At the r2SCAN meta-GGA level, Y2Zn15Ga2 (space group R-3m, #166) shows a mean Bader basin volume (Y) of 16.3 Å³, a mean Bader basin volume (Zn) of 15.3 Å³ and a mean Bader basin volume (Ga) of 17.6 Å³.
According to SCAN+rVV10, Mg2ZnTe3 (space group P-3m1, #164) has a volume of 25.1 Å³ per atom.